SevenNet-l3i5+D3(BJ) (machine-learned potential) predicts that cubic perovskite strontium zirconium oxide has a unit cell volume of 72.76 Å³, a number of atoms in the cell of 5 and a volume per atom of 14.55 Å³. r²SCAN+rVV10 predicts that BiInO4 (P2/c) has a unit cell volume of 155.5 Å³ and a number of atoms in the cell of 12. r²SCAN+rVV10 gives MgSc2Te6W (P21/m, no. 11) a unit cell volume (Z = 2) of 559.0 Å³ and a volume per atom of 27.95 Å³. PET-OMAD-S (machine-learned potential) predicts that magnesium selenate (MgSeO4) (I-4, no. 82) has a unit cell volume (Z = 2) of 224.6 Å³. r²SCAN+D4 gives Al2PtTe7V2 (R3m, no. 160) a unit cell volume (hexagonal axes, 36 atoms) of 1006 Å³ and a volume per atom of 27.94 Å³. PET-OMat-S (machine-learned potential) predicts that GaLiNiRu (F-43m, no. 216) has a unit cell volume of 198.3 Å³ and a number of atoms in the cell of 16. DFT (r2SCAN) gives Sr2MgO2(SO4) (P21) a unit cell volume (Z = 2) of 277.0 Å³ and a volume per atom of 13.85 Å³. DFT (PBEsol) gives LuO6Y3 (P3m1, no. 156) a unit cell volume of 130.6 Å³ and a number of atoms in the cell of 10. DFT (r2SCAN) predicts that B3C3La clathrate has a unit cell volume (14 atoms) of 118.6 Å³. DFT (r2SCAN) predicts that AgCaF6Tl (P42nm, no. 102) has a unit cell volume (18 atoms) of 295.9 Å³. DFT (PBEsol) gives Hf3Ag (Pm-3n) a unit cell volume of 159.5 Å³ and a number of atoms in the cell of 8. MACE-MPA-0 (machine-learned potential) gives calcium metatantalate (CaTa2O6) (C2/m, no. 12) a unit cell volume of 256.5 Å³ and a number of formula units Z of 2. DFT (r2SCAN) gives AgCuLaSi2 (I-4m2, no. 119) a unit cell volume of 184.5 Å³ and a number of atoms in the cell of 10. DFT (r2SCAN) predicts that ordered Fr2PdSb0.25As0.75 (Imm2, no. 44) has a unit cell volume of 1276 Å³, a number of atoms in the cell of 32 and a volume per atom of 39.87 Å³. DFT (PBEsol) predicts that calcium silicofluoride (CaSiF6) (R-3, no. 148) has a unit cell volume (hexagonal axes) of 347.0 Å³ and a number of atoms in the cell of 24. DFT (r2SCAN) predicts that NbNi2Zn3 (P4/mmm) has a unit cell volume (6 atoms) of 77.99 Å³ and a volume per atom of 13.00 Å³.